Computed values

Task: estimate the r²SCAN result for CsAu3Si (space group C2/m, monoclinic).
Answer: heat of formation -0.32 eV per atom

Q: What does r²SCAN give for amorphous cobalt-niobium-boron alloy (65 at.% Co, 16 at.% Nb and 19 at.% B) (remark: a learned potential made the glass)?
A: The mass density ρm is 8.44 g/cm3.

Q: What does r²SCAN give for TaVMn2 (space group Pmma, orthorhombic)?
A: The Ta 5d PDOS at EF (states/eV/Ta atom) is 0.32, the V 3d PDOS at EF (states/eV/V atom) is 0.37 and the Mn 3d PDOS at EF (states/eV/Mn atom) is 0.54.

Task: estimate the r²SCAN with HSE06 band edges result for interstitial tellurium (Te_i) in Na2Te2O5 (space group C2/c, monoclinic) (remark: further charges may be stable).
Answer: luminescence band width at 300 K for capture of an electron by the defect with charge +2 0.65 eV

Task: estimate the r²SCAN+rVV10 result for Tl4TiS4 (space group P21/c, monoclinic).
Answer: compression modulus 23 GPa

Task: estimate the r²SCAN result for V2MoSi (space group Ama2, orthorhombic).
Answer: stiffness matrix element C44 149 GPa, stiffness matrix element C55 121 GPa and stiffness matrix element C66 124 GPa

Task: estimate the r²SCAN result for SrZnGe2 (space group Cmcm, orthorhombic).
Answer: heat of formation -0.46 eV per atom

Q: What does r²SCAN give for IrPtZnAl (space group P4mm)?
A: The real permittivity ε′ at 633 nm is -3.9 and the optical dielectric constant (imaginary part, 633 nm) is 16.

Q: What does r²SCAN give for Pt6BBi2 (space group C2/m)?
A: The density of states at the Fermi level is 0.42 per eV per atom.

Task: estimate the r²SCAN result for SrCu2P4 (space group Fddd, orthorhombic).
Answer: unscreened intraband plasma energy 1.52 eV, lowest principal unscreened plasma frequency 1.38 eV, lowest volume plasmon energy Ep 16.49 eV, percentage of solar radiation absorbed by an opaque slab 62 %, visible light transmittance of a 10 nm film 31 % and width of the energy range where the principal components of Re ε differ in sign 0.00 eV

Task: estimate the r²SCAN+rVV10 result for a (112)-oriented surface of HOF (space group P212121, orthorhombic) (remark: may be polar).
Answer: surface formation energy 0.27 J m⁻²

Task: estimate the r²SCAN+rVV10 result for Sr3TeS2 (space group P-3m1, trigonal) (for T = 600 K).
Answer: lattice contribution to the thermal conductivity parallel to a 2.2 W m-1 K-1, phonon thermal conductivity along b 2.2 W m-1 K-1 and c-axis lattice thermal conductivity 2.3 W m-1 K-1